Hf5Pd3 in #193 by DFT-r2SCAN -> cell volume 309.3 Å³, number of formula units Z 2
Cu2ReCl6 in #147 by r²SCAN+rVV10 -> cell volume (9 atoms) 192.2 Å³
LiBiMo2O8 in #119 by DFT-r2SCAN -> cell volume 353.0 Å³, number of atoms in the cell 24
TaNbN2 in #187 by PET-OMat-S (machine-learned potential) -> cell volume (4 atoms) 44.10 Å³
CaSnSb2O8 in #12 by DFT-r2SCAN -> cell volume (24 atoms) 299.6 Å³, volume per atom 12.48 Å³
YTaN2O in P3221 by DFT-PBEsol -> cell volume 185.0 Å³, number of atoms in the cell 15, volume per atom 12.33 Å³
BaNi2Si2 in #139 by DFT-r2SCAN -> cell volume (Z = 2) 194.6 Å³
AgAlTeSe in #24 by DFT-r2SCAN -> cell volume (16 atoms) 440.8 Å³, volume per atom 27.55 Å³
BaIr2BAs in #107 by PET-OMat-S (machine-learned potential) -> cell volume 199.3 Å³, number of atoms in the cell 10
Ga2AsI in Cm by rVV10 -> cell volume 712.4 Å³, number of formula units Z 6, volume per atom 29.68 Å³
Au5Cu3Sn8 in #12 by MACE-MPA-0 (machine-learned potential) -> cell volume 708.6 Å³, number of atoms in the cell 32
beta-brass (CuZn) in #221 by DFT-PBE -> cell volume (Z = 1) 25.98 Å³
Ti4AsSbBi2 in P2/m by DFT-r2SCAN -> cell volume 171.8 Å³, number of atoms in the cell 8, volume per atom 21.47 Å³
lead diselenide in #136 by vdW-DF3-opt2 -> cell volume 187.4 Å³, number of formula units Z 2
Ca2FeReO6 in P21/c by r²SCAN+U -> cell volume 233.2 Å³, number of formula units Z 2
RbBe2ScCl8 in #148 by r²SCAN+rVV10 -> cell volume (hexagonal axes, Z = 3) 830.9 Å³
In5PAs4 in #119 by DFT (LDA) -> cell volume 541.5 Å³, number of formula units Z 2, volume per atom 27.08 Å³
Pt2Ni2Ru3Rh in I4mm by DFT-r2SCAN -> cell volume 212.3 Å³, number of formula units Z 2, volume per atom 13.27 Å³
Pb2Bi2Se5 in P-3m1 by r²SCAN+rVV10 -> cell volume (Z = 1) 260.6 Å³
cubic GaV4Se8 by PBE0 -> cell volume 1101 Å³, number of atoms in the cell 52
tungsten tetraboride in #194 by PET-OMAD-S (machine-learned potential) -> cell volume (Z = 2) 81.82 Å³
Al2B2P3As in #156 by MACE-MPA-0 (machine-learned potential) -> cell volume (Z = 1) 131.3 Å³
Sr2NiPtO6 in #164 by mBEEF -> cell volume (Z = 1) 132.7 Å³
Cs3SeO4H in #215 by AM05 -> cell volume 232.9 Å³, number of atoms in the cell 9, volume per atom 25.88 Å³